Calculated properties

crystal  symmetry  theory  remark  result
HfTi3O8  P3m1  SevenNet-l3i5 (machine-learned potential)  -  unit cell volume 312.5 Å³; number of atoms in the cell 12
Ca2Ge  Pnma  HSE06+D3  -  unit cell volume 315.4 Å³; number of formula units Z 4
Ti4BN3  R-3m  r²SCAN  -  unit cell volume (hexagonal axes, 24 atoms) 238.2 Å³; volume per atom 9.927 Å³
In2SnC  P63/mmc  LDA  -  unit cell volume 151.7 Å³; number of formula units Z 2
LiMgPtSn  F-43m  vdW-DF-cx  -  unit cell volume 272.9 Å³; number of formula units Z 4
CoAl (cobalt aluminide)  R-3m  PET-OMAD-S (machine-learned potential)  -  unit cell volume (hexagonal axes) 67.43 Å³; number of formula units Z 3
SbBN2  P-3m1  rev-vdW-DF2  -  unit cell volume 112.4 Å³; number of formula units Z 2
Li3CrH5  P4/mbm  r²SCAN  -  unit cell volume (18 atoms) 146.5 Å³
CsPt2Se3  R-3m  PBEsol  -  unit cell volume (hexagonal axes) 1010 Å³; number of atoms in the cell 36
Cd2CuInSe4  Cm  r²SCAN  -  unit cell volume 426.8 Å³; number of formula units Z 2; volume per atom 26.67 Å³
CsK2Au3C6  C2/m  PBEsol  doubtful: it relaxed to a cell whose proportions differ from the given one's by over 8%  unit cell volume 609.4 Å³; number of formula units Z 2
defect chalcopyrite CdAl2Te4  I-4  r²SCAN  -  unit cell volume 462.8 Å³; number of atoms in the cell 14
HfZrC2  I41/amd  r²SCAN  -  unit cell volume (16 atoms) 204.5 Å³
LiScAuTl  F-43m  AM05  -  unit cell volume (16 atoms) 290.7 Å³
SrCu2GeS4  I-42m  r²SCAN  -  unit cell volume 326.1 Å³; number of formula units Z 2
Ta5Ge3B  P63/mcm  r²SCAN  -  unit cell volume (Z = 2) 272.5 Å³